With r2SCAN, we obtain for Ca<sub>2</sub>PtSn<sub>3</sub> (#69) a D(E<sub>F</sub>) with spin-orbit interaction of 0.36 per eV per atom. Calculations on IrGa<sub>3</sub> (#44) with r2SCAN yield a D(E<sub>F</sub>) with spin-orbit interaction of 0.10 per eV per atom. Calculations on BaNiIrP2 (I-4m2) with r2SCAN yield a D(E<sub>F</sub>) with spin-orbit interaction of 0.65 per eV per atom. With r2SCAN, we obtain for ScRhIr<sub>6</sub> (#225) a D(E<sub>F</sub>) with spin-orbit interaction of 0.69 per eV per atom and an E<sub>coh</sub> with spin-orbit coupling of 6.32 eV per atom. Calculations on U4RhGa12 (Im-3m) with r2SCAN yield a D(E<sub>F</sub>) with spin-orbit interaction of 0.33 per eV per atom. With r2SCAN+rVV10, we obtain for Y<sub>6</sub>GeTe<sub>5</sub> (#12) a D(E<sub>F</sub>) with spin-orbit interaction of 0.45 per eV per atom. With r2SCAN, we obtain for BaPdSn<sub>2</sub>Si (#107) a D(E<sub>F</sub>) with spin-orbit interaction of 0.32 per eV per atom. With r2SCAN, we obtain for Nb<sub>2</sub>RuTe<sub>4</sub> (#12) a D(E<sub>F</sub>) with spin-orbit interaction of 0.39 per eV per atom.